Calculated properties

We ran r²SCAN+U on VCeSbO6 (P-31c, No. 163) and found that its occupation n_5d per Ce atom is 1.2, its DOS-weighted average of E − E_VBM over occupied Ce 5d states is -4.75 eV, its occupation n_4f per Ce atom is 0.9, its DOS-weighted average of E − E_VBM over occupied Ce 4f states is -2.43 eV, its occupation n_3d per V atom is 3.0 and its DOS-weighted average of E − E_VBM over occupied V 3d states is -2.56 eV.
We ran r2SCAN on Tl3F4 (R-3m, No. 166) and found that its occupation n_6s per Tl atom is 1.6, its DOS-weighted average of E − E_VBM over occupied Tl 6s states is -2.50 eV, its occupation n_6p per Tl atom is 0.5, its DOS-weighted average of E − E_VBM over occupied Tl 6p states is -2.84 eV, its occupation n_2p per F atom is 5.6 and its DOS-weighted average of E − E_VBM over occupied F 2p states is -2.67 eV.
We ran r2SCAN on SnLa2SrO6 (R3, No. 146) and found that its occupation n_5p per Sn atom is 0.9, its DOS-weighted average of E − E_VBM over occupied Sn 5p states is -3.02 eV, its occupation n_2p per O atom is 5.0 and its DOS-weighted average of E − E_VBM over occupied O 2p states is -1.31 eV.
We ran r²SCAN+rVV10 on SbAs3 (R3m, No. 160) and found that its occupation n_5s per Sb atom is 1.8, its barycentre of the filled part of the Sb 5s band referenced to the Fermi energy is -9.49 eV, its occupation n_5p per Sb atom is 2.9, its barycentre of the filled part of the Sb 5p band referenced to the Fermi energy is -4.05 eV, its occupation n_4s per As atom is 1.8 and its barycentre of the filled part of the As 4s band referenced to the Fermi energy is -11.19 eV.